{"compound": "AlGaNP", "space_group": "P3m1", "method": "HSE06", "unit cell volume [Å³]": 61.78, "number of formula units Z": 1}
{"compound": "TlAsO2", "space_group": "Pbcm", "method": "r²SCAN", "volume of the unit cell (Z = 4) [Å³]": 323.0}
{"compound": "TlCuGeS₄", "space_group": "I-4", "method": "PET-OMat-S (machine-learned potential)", "unit cell volume (14 atoms) [Å³]": 334.1}
{"compound": "Zr₄PS₅", "space_group": "C2/m", "method": "r²SCAN", "volume of the unit cell [Å³]": 423.6, "number of atoms in the cell": 20}
{"compound": "PdRb₂H₂", "space_group": "I4/mmm", "method": "PBEsol", "unit cell volume [Å³]": 228.2, "number of atoms in the cell": 10}
{"compound": "MoGeSi", "space_group": "Fmm2", "method": "r²SCAN", "unit cell volume [Å³]": 510.8, "number of formula units Z": 12, "volume per atom [Å³]": 14.19}
{"compound": "ZnBiBa₂O₅", "space_group": "Cmc2₁", "method": "r²SCAN", "volume of the unit cell [Å³]": 598.3, "number of formula units Z": 4}
{"compound": "ZrYSb₂", "space_group": "C2/m", "method": "HSE12", "unit cell volume [Å³]": 213.5, "number of atoms in the cell": 8}
{"compound": "V₂Sc₃F₁₅", "space_group": "Amm2", "method": "r2SCAN+U", "volume of the unit cell [Å³]": 632.4, "number of formula units Z": 2}
{"compound": "Cr₂CeRbO₈", "space_group": "C2/m", "method": "r2SCAN+U", "unit-cell volume (Z = 2) [Å³]": 455.5}
{"compound": "AlGa3As2Sb2", "space_group": "P1", "method": "PBE", "unit cell volume [Å³]": 215.7, "number of formula units Z": 1}
{"compound": "BaTiSe3", "space_group": "Amm2", "method": "r²SCAN", "volume of the conventional unit cell [Å³]": 265.6, "number of atoms in the cell": 10, "volume per atom [Å³]": 26.56}
{"compound": "Hf5Zn4Al", "space_group": "P4/mmm", "method": "PBEsol+SOC", "unit cell volume (Z = 1) [Å³]": 174.5}
{"compound": "Y2Ni3SbCl", "space_group": "R3m", "method": "PBE", "unit cell volume (hexagonal axes) [Å³]": 398.5, "number of atoms in the cell": 21, "volume per atom [Å³]": 18.97}
{"compound": "NiKP₂O₇", "space_group": "P2₁/c", "method": "r²SCAN", "unit-cell volume [Å³]": 552.6, "number of atoms in the cell": 44}
{"compound": "NaBrF₂", "space_group": "P6₃/mmc", "method": "BEEF-vdW", "volume of the conventional unit cell [Å³]": 155.8, "number of formula units Z": 2}